We ran r2SCAN on YCuAl3 (Pnma) and found that its colour CIELAB (L*) is 82, its colour CIELAB (a*) is 0.00, its colour CIELAB (b*) is 0.00 and its colour CIELAB (C*) is 0.00.
When Ca4AgSn3 (P4/mmm) is calculated with r2SCAN, the colour CIELAB (L*) is 80, the colour CIELAB (a*) is 1, the colour CIELAB (b*) is 3 and the colour CIELAB (C*) is 3.